HSE06 hybrid DFT gives Cu2AuZn3 (P4/mmm) a cell volume V (6 atoms) of 84.00 Å³.